DFT results

| compound | symmetry | functional | electron mobility at 900 K (AMSET) [cm²/(V s)] | peak n-type thermoelectric power factor S²σ at 900 K from AMSET [μW/(cm K²)] | Seebeck coefficient calculated with AMSET at 900 K and an electron concentration of 10¹⁹ cm⁻³ [μV/K] | ZT at optimal n-type doping (T = 900 K, assumed κL) | electron mobility μe at 900 K along the second-highest-mobility axis (AMSET) [cm²/(V s)] | polar optical phonon scattering rate of electrons in the pure crystal at 900 K [per ps] |
|---|---|---|---|---|---|---|---|---|
| MgZn2Se3 | Imm2 | AMSET without the carriers' screening of phonons (r2SCAN's bands fitted to HSE06's, with spin-orbit coupling) | 62 | 4.6 | -218 | 0.32 | 61 | 146.0 |